Calculated properties

* ZrPt5As (P4/mmm): OFR2 cell volume V 115.4 Å³, number of formula units Z 1
* fluorite-type TiH2: PW91 cell volume V 86.21 Å³, number of formula units Z 4
* Hg3STe2 (P3m1): r²SCAN cell volume V (6 atoms) 193.5 Å³
* Zn9AlGa2 (P-1): HSE cell volume V 190.6 Å³, number of formula units Z 1, volume per atom 15.88 Å³
* rhombohedral Nb2CrRu3 (R-3m): PET-OMat-S (machine-learned potential) cell volume V (hexagonal axes, 18 atoms) 273.5 Å³
* monoclinic Sb2AsS2 (C2/m): r2SCAN+rVV10 cell volume V (Z = 4) 491.2 Å³
* rock-salt TiN (Fm-3m): GGA-PBE cell volume V 76.67 Å³, number of atoms in the cell 8
* monoclinic ScBiO3 (Cc): GGA-PBEsol cell volume V (Z = 8) 539.2 Å³, volume per atom 13.48 Å³
* C4H4Cl2 (P-1): HSE06+D3 cell volume V 277.8 Å³, number of atoms in the cell 20
* bcc Au: r²SCAN cell volume V 35.26 Å³, number of atoms in the cell 2
* MgSbSe3 (R-3): PBE+D3(BJ) cell volume V (hexagonal axes, 30 atoms) 772.9 Å³
* CdGa2Se4 (Aem2): GGA-PBEsol cell volume V 706.1 Å³, number of formula units Z 4, volume per atom 25.22 Å³
* rhombohedral Ag7Cu2 (R-3): GGA-PBEsol cell volume V (hexagonal axes) 420.7 Å³, number of formula units Z 3
* GeBi2Se2Te2 (I-4m2): LDA cell volume V 399.9 Å³, number of formula units Z 2, volume per atom 28.56 Å³
* tetragonal Ni2InZn (I4/mmm): PET-OMat-S (machine-learned potential) cell volume V 110.8 Å³, number of atoms in the cell 8, volume per atom 13.85 Å³
* rhombohedral CoSnO3 (R-3): PET-OMat-S (machine-learned potential) (remark: not the ground state) cell volume V (hexagonal axes, Z = 6) 353.9 Å³, volume per atom 11.80 Å³